formula	space group	theory	result
tetragonal La2Pd4InGa3	P-4m2	r2SCAN	unscreened plasma energy of free electrons 4.45 eV; least unscreened plasma energy over polarisations 3.23 eV; lowest plasmon 12.10 eV; plasmonic quality −ε1/ε2 at 633 nm 0.75; sunlight absorbed by an opaque piece 34 %; daylight through a 10 nm film 39 %
trigonal Bi4CuTe7	P-3m1	r2SCAN+rVV10	unscreened plasma energy of free electrons 1.60 eV; least unscreened plasma energy over polarisations 0.91 eV; lowest plasmon 16.53 eV; sunlight absorbed by an opaque piece 42 %; daylight through a 10 nm film 9 %; width of hyperbolic range 0.00 eV
L12 CrPd3	Pm-3m	r2SCAN	unscreened plasma energy of free electrons 4.91 eV; lowest plasmon 8.32 eV; plasmonic quality −ε1/ε2 at 633 nm 0.86; sunlight absorbed by an opaque piece 29 %; daylight through a 10 nm film 32 %; mean interband ε2 from 800 to 2500 nm 47
hexagonal NbV6Sn6	P6/mmm	r2SCAN	unscreened plasma energy of free electrons 2.37 eV; lowest plasmon 16.44 eV; sunlight absorbed by an opaque piece 47 %; daylight through a 10 nm film 24 %; mean interband ε2 from 800 to 2500 nm 33
hexagonal EuZnGe	P63/mmc	r2SCAN	unscreened plasma energy of free electrons 2.21 eV; least unscreened plasma energy over polarisations 1.70 eV; lowest plasmon 12.86 eV; sunlight absorbed by an opaque piece 55 %; daylight through a 10 nm film 26 %; width of hyperbolic range 0.00 eV
HfZrCSe	P-6m2	r2SCAN	unscreened plasma energy of free electrons 3.01 eV; least unscreened plasma energy over polarisations 2.28 eV; lowest plasmon 19.99 eV; plasmonic quality −ε1/ε2 at 633 nm 0.16; sunlight absorbed by an opaque piece 49 %; daylight through a 10 nm film 43 %
orthorhombic Y2RhAuAl4	Amm2	r2SCAN	unscreened plasma energy of free electrons 3.71 eV; least unscreened plasma energy over polarisations 2.59 eV; lowest plasmon 14.97 eV; plasmonic quality −ε1/ε2 at 633 nm 0.10; sunlight absorbed by an opaque piece 45 %; daylight through a 10 nm film 24 %
tetragonal Ni2IrSn	P4/mmm	r2SCAN	unscreened plasma energy of free electrons 4.04 eV; least unscreened plasma energy over polarisations 3.19 eV; lowest plasmon 16.48 eV; plasmonic quality −ε1/ε2 at 633 nm 0.13; sunlight absorbed by an opaque piece 38 %; daylight through a 10 nm film 18 %